Computed values

- rhombohedral GaInO<sub>3</sub> (space group R3c, #161): PET-OMat-S+D3(BJ) (machine-learned potential) cell volume (hexagonal axes, 30 atoms) 338.8 Å³
- cubic Mg<sub>3</sub>CTe (space group Pm-3m, #221): PET-OMat-S (machine-learned potential) volume of the conventional unit cell 90.77 Å³, number of atoms in the cell 5
- cubic Cu<sub>3</sub>In (space group Pm-3m, #221): PET-MAD-S 1.6 (machine-learned potential) unit cell volume 55.35 Å³, number of formula units Z 1
- tetragonal Pd<sub>8</sub>In<sub>2</sub>Po (space group P4/mmm, #123): r2SCAN volume of the conventional unit cell 190.9 Å³, number of atoms in the cell 11
- tetragonal AgZn<sub>2</sub>(PO<sub>4</sub>)<sub>2</sub> (space group I4cm, #108): r2SCAN unit cell volume 757.1 Å³, number of atoms in the cell 52
- Ag2MnHfS4 (space group Pm): r2SCAN+rVV10 unit-cell volume 161.5 Å³, number of formula units Z 1
- tetragonal SnSi<sub>4</sub>C<sub>5</sub> (space group I-4m2, #119): GFN1-xTB (tight binding) unit cell volume 233.2 Å³, number of formula units Z 2
- tetragonal Tl<sub>2</sub>HgSiTe<sub>4</sub> (space group I-42m, #121): r2SCAN+rVV10 cell volume 502.9 Å³, number of formula units Z 2